Calculated properties

1. defect chalcopyrite Al2CdTe4: DFT (PBEsol) unit-cell volume 443.0 Å³, number of atoms in the cell 14
2. W2IrRh [Cmmm]: r2SCAN meta-GGA conventional cell volume 118.7 Å³, number of atoms in the cell 8
3. Ti2Fe3Mg3O12 [P1]: r2SCAN meta-GGA cell volume 202.6 Å³, number of atoms in the cell 20, volume per atom 10.13 Å³
4. GaBi2SbTe6 [Cm]: r²SCAN+rVV10 volume of the conventional unit cell 1336 Å³, number of atoms in the cell 40, volume per atom 33.40 Å³
5. Cr4InAgTe8 [F-43m]: r²SCAN+rVV10 unit cell volume 1548 Å³, number of atoms in the cell 56
6. Cd2MgSSe2 [Imm2]: DFT (PBE) volume of the conventional unit cell (12 atoms) 327.3 Å³
7. MoZr3 [Imma]: DFT (PBEsol) unit cell volume (16 atoms) 317.4 Å³, volume per atom 19.84 Å³
8. RuWTiC [P-6m2]: SevenNet-l3i5 (machine-learned potential) volume of the unit cell (8 atoms) 101.9 Å³